Q: What does DFT (r2SCAN) give for FrAgCu2Se2 (C2/m) (-2% biaxial strain in the (010) plane)?
A: The longest center-to-vertex distance in the Se coordination polyhedron is 2.523 Å.